DFT results

Ta-Mn-Fe compound Ta6MnFe5 (space group Immm)
functional: r²SCAN with spin–orbit coupling
magnetocrystalline anisotropy constant: 0.63 MJ/m³
E_MCA: 0.13 meV per magnetic atom
magnetocrystalline anisotropy field μ₀H_A: 4.7 T
hardness parameter κ: 2.66
upper bound on (BH)_max: 22 kJ/m³
spin magnetization: 0.33 T

TlSnVI6 (thallium tin vanadium iodide) (space group P312)
functional: r²SCAN with spin–orbit coupling
magnetocrystalline anisotropy constant: 1.26 MJ/m³
E_MCA: 2.8 meV per magnetic atom

Sc2MnSnC (space group P4/mmm)
functional: r²SCAN with spin–orbit coupling
magnetocrystalline anisotropy constant: 0.26 MJ/m³
E_MCA: 0.14 meV per magnetic atom

TaMoMn4 (space group F-43m)
functional: r²SCAN with spin–orbit coupling
magnetocrystalline anisotropy constant: 3.98 MJ/m³
E_MCA: 0.52 meV per magnetic atom

Pt-Cr-Al compound Pt2CrAl (space group I4/mmm)
functional: r²SCAN with spin–orbit coupling
magnetocrystalline anisotropy constant: 12.0 MJ/m³
E_MCA: 4.3 meV per magnetic atom

12R-Rb2LiFeF6 (space group R-3m)
functional: r²SCAN with spin–orbit coupling
magnetocrystalline anisotropy constant: -0.057 MJ/m³
E_MCA: -0.050 meV per magnetic atom

Mn-Pt-Ga compound Mn2Pt9Ga (space group P4/mmm)
functional: r²SCAN with spin–orbit coupling
magnetocrystalline anisotropy constant: 0.72 MJ/m³
E_MCA: 0.41 meV per magnetic atom
magnetocrystalline anisotropy field μ₀H_A: 3.1 T
hardness parameter κ: 1.60
upper bound on (BH)_max: 71 kJ/m³
spin magnetization: 0.60 T

Sc-Hf-Fe compound ScHfFe2 (space group Fm-3m)
functional: r²SCAN with spin–orbit coupling
magnetocrystalline anisotropy constant: 6.08 MJ/m³
E_MCA: 1.2 meV per magnetic atom

Tl2MnSnF6 (thallium manganese tin fluoride) (space group R-3)
functional: r²SCAN with spin–orbit coupling
magnetocrystalline anisotropy constant: 0.024 MJ/m³
E_MCA: 0.026 meV per magnetic atom

Rb2F13 (rubidium fluoride) (space group P-1)
functional: r²SCAN with spin–orbit coupling
magnetocrystalline anisotropy constant: 0.011 MJ/m³
E_MCA: 0.0080 meV per magnetic atom

CaLa2CrO6 (space group P-1)
functional: r²SCAN with spin–orbit coupling
magnetocrystalline anisotropy constant: 0.030 MJ/m³
E_MCA: 0.024 meV per magnetic atom

Sc-Co-Pd compound Sc4CoPd2 (space group R-3m)
functional: r²SCAN with spin–orbit coupling
magnetocrystalline anisotropy constant: 0.068 MJ/m³
E_MCA: 0.057 meV per magnetic atom